[DFT-PBEsol] SrSc2TiO6 (P4/mmm): unit cell volume (Z = 1) = 123.5 Å³, volume per atom = 12.35 Å³
[PET-MAD-S 1.6 (machine-learned potential)] MgHg3S4 (R3m): unit cell volume (hexagonal axes) = 606.3 Å³, number of atoms in the cell = 24
[DFT-PBEsol] Mn5CuGe2 (Amm2): unit cell volume = 187.1 Å³, number of formula units Z = 2
[r2SCAN+SOC] In2Ga4As3Sb3 (P3m1, No. 156): unit cell volume = 332.6 Å³, number of atoms in the cell = 12
[BLYP] YPd2Al3 (P6/mmm, No. 191): unit cell volume = 112.0 Å³, number of formula units Z = 1
[DFT-PBEsol] La3Ni (Pnma, No. 62): unit cell volume = 451.5 Å³, number of formula units Z = 4
[DFT (LDA)] Sn5S2Se3 (I4/mmm): unit cell volume = 492.9 Å³, number of atoms in the cell = 20
[DFT-PBEsol] TiNbRu3Al3 (Pmm2, No. 25): unit cell volume (8 atoms) = 116.8 Å³, volume per atom = 14.60 Å³
[r2SCAN+rVV10] Cs2MgTi5O12 (C2): unit cell volume (Z = 2) = 572.8 Å³, volume per atom = 14.32 Å³
[hybrid DFT (HSE06)] NaAlSiSe4 (I-4, No. 82): unit cell volume = 371.6 Å³, number of formula units Z = 2
[hybrid DFT (HSE06)] HfMnPtRh (F-43m): unit cell volume = 262.1 Å³, number of atoms in the cell = 16
[DFT-PBEsol] YInGaN3 (Imm2): unit cell volume (Z = 2) = 146.4 Å³, volume per atom = 12.20 Å³
[PBE+U] Eu5Si2Bi2 (Cmce, No. 64): unit cell volume (Z = 4) = 1184 Å³, volume per atom = 32.88 Å³
[r2SCAN+D4] Sb2S (P-3m1, No. 164): unit cell volume = 248.9 Å³, number of atoms in the cell = 9
[RPBE] Pb2FeBiO6 (P4/mmm, No. 123): unit cell volume = 146.7 Å³, number of formula units Z = 1
[DFT (r2SCAN)] CuAlSiSe4 (I-4): unit cell volume = 325.5 Å³, number of formula units Z = 2